Simulation summary

| Formula | Space group | Theory | Result |
|---|---|---|---|
| HfO8V3 | Pmmm, No. 47 | PBEsol | volume of the unit cell 125.0 Å³; number of atoms in the cell 12; volume per atom 10.42 Å³ |
| C19H15N3O | P-1 | r2SCAN+rVV10 | volume of the unit cell (Z = 2) 703.0 Å³; volume per atom 9.250 Å³ |
| CrLi2Te2 | P-4m2, No. 115 | PET-OMat-S (machine-learned potential) | unit cell volume (5 atoms) 133.0 Å³ |
| Ag2GaO4Sb | P-3m1, No. 164 | PBEsol | cell volume V (8 atoms) 111.5 Å³ |